Simulation summary

DFT (r2SCAN) predicts that Ba8Ni6N7 [C2/c] has a cohesive energy of 4.29 eV/atom and a density of 5.67 g/cm³.
r²SCAN+rVV10 predicts that Li2SeI6 [R-3] has a cohesive energy of 2.22 eV/atom, a density of 4.79 g/cm³ and a formation energy with spin-orbit coupling of -0.590 eV/atom.
DFT (r2SCAN) gives PdRuMoO6 [P1] a cohesive energy of 5.06 eV/atom and a states at Fermi level of 0.212 per eV per atom.
r²SCAN+rVV10 gives KIBr [I4/mmm] a cohesive energy of 2.57 eV/atom, a density of 3.48 g/cm³ and a formation energy with spin-orbit coupling of -1.281 eV/atom.
r²SCAN+rVV10 predicts that AgI2Br [P21/c] has a cohesive energy of 2.06 eV/atom, a density of 5.48 g/cm³ and a formation energy with spin-orbit coupling of -0.169 eV/atom.
AFQMC predicts that InGaSeTe [P1] has a cohesive energy of 3.095 eV/atom.
AFQMC gives Mg3O2Se [Immm] a cohesive energy of 4.306 eV/atom.
r²SCAN+rVV10 gives Cs3O [P63/mcm] a cohesive energy of 2.21 eV/atom and a density of 2.83 g/cm³.
AFQMC predicts that TlF [P4/nmm] has a cohesive energy of 3.396 eV/atom. In experiments on TlF (Pbcm), the cohesive energy is 582 kJ/mol (heats of formation).
r²SCAN+rVV10 predicts that Rb2PaSnTe4 [P2/m] has a cohesive energy of 3.76 eV/atom, a density of 5.60 g/cm³ and a formation energy with spin-orbit coupling of -0.998 eV/atom.
DFT (r2SCAN) gives CeGa2 [P6/mmm] a cohesive energy of 3.94 eV/atom and a density of 6.83 g/cm³.
r²SCAN+rVV10 predicts that Ba2P [P-3m1] has a cohesive energy of 3.69 eV/atom and a density of 3.37 g/cm³.
DFT (r2SCAN) gives Ce2PoO2 [I4/mmm] a cohesive energy of 6.27 eV/atom, a density of 7.76 g/cm³ and a formation energy with spin-orbit coupling of -3.067 eV/atom.
DFT (r2SCAN) gives Sr6GaAl [I4/mmm] a cohesive energy of 2.28 eV/atom and a density of 3.03 g/cm³.
DFT (r2SCAN) predicts that BaSr8Ca2 [C2/m] has a cohesive energy of 1.77 eV/atom and a density of 2.46 g/cm³.
r²SCAN+rVV10 gives NpHI6 [C2/m] a cohesive energy of 2.60 eV/atom, a density of 5.32 g/cm³ and a formation energy with spin-orbit coupling of -0.619 eV/atom.
DFT (r2SCAN) predicts that BaSr3Ca9 [Cc] has a cohesive energy of 1.95 eV/atom and a density of 2.02 g/cm³.